DFT results

We ran r²SCAN+rVV10 on Ba3SnN (Pm-3m) and found that its σ_abs/V for a small spherical nanoparticle in water at λ = 400–700 nm is 15 μm²/μm³ and its σ_abs/V for a small spherical nanoparticle in water at λ = 700–1350 nm is 13 μm²/μm³.
When Fe2MnGa (I4/mmm, no. 139) is calculated with r²SCAN, the σ_abs/V for a small spherical nanoparticle in water at λ = 400–700 nm is 19 μm²/μm³ and the σ_abs/V for a small spherical nanoparticle in water at λ = 700–1350 nm is 5.5 μm²/μm³.
We ran r²SCAN on SrIr2Al5 (Immm, no. 71) and found that its σ_abs/V for a small spherical nanoparticle in water at λ = 400–700 nm is 24 μm²/μm³ and its σ_abs/V for a small spherical nanoparticle in water at λ = 700–1350 nm is 5.5 μm²/μm³.
We ran r²SCAN on ScCu2Zn10 (Fmmm) and found that its σ_abs/V for a small spherical nanoparticle in water at λ = 400–700 nm is 12 μm²/μm³ and its σ_abs/V for a small spherical nanoparticle in water at λ = 700–1350 nm is 4.0 μm²/μm³.
We ran r²SCAN on CrRh (Pmma) and found that its σ_abs/V for a small spherical nanoparticle in water at λ = 400–700 nm is 10 μm²/μm³ and its σ_abs/V for a small spherical nanoparticle in water at λ = 700–1350 nm is 2.9 μm²/μm³.
We ran r²SCAN on CaNiPt (Imma) and found that its σ_abs/V for a small spherical nanoparticle in water at λ = 400–700 nm is 23 μm²/μm³ and its σ_abs/V for a small spherical nanoparticle in water at λ = 700–1350 nm is 4.9 μm²/μm³.
We ran r²SCAN on Ti2MoCo (P4/mmm) and found that its σ_abs/V for a small spherical nanoparticle in water at λ = 400–700 nm is 9.8 μm²/μm³ and its σ_abs/V for a small spherical nanoparticle in water at λ = 700–1350 nm is 4.7 μm²/μm³.
When Ta4NbCr (P4/mmm, no. 123) is calculated with r²SCAN, the σ_abs/V for a small spherical nanoparticle in water at λ = 400–700 nm is 13 μm²/μm³ and the σ_abs/V for a small spherical nanoparticle in water at λ = 700–1350 nm is 5.5 μm²/μm³.